We ran PBE force theorem, mean field on NiCoMnGe in F$\bar{4}$3m, cubic (transition: Curie) and found that its mean-field T$_C$ from force-theorem exchange parameters is 745 K.
We ran PBE force theorem, mean field on Co$_4$MnP in Cmcm, orthorhombic (transition: Curie) and found that its mean-field T$_C$ from force-theorem exchange parameters is 1194 K.
We ran PBE force theorem, mean field on cubic double perovskite RuCrSr$_2$O$_6$ (transition: Curie) and found that its mean-field T$_C$ from force-theorem exchange parameters is 848 K.
We ran PBE force theorem, mean field on Co6IrPd in Fm-3m (transition: Curie) and found that its mean-field T$_C$ from force-theorem exchange parameters is 1271 K.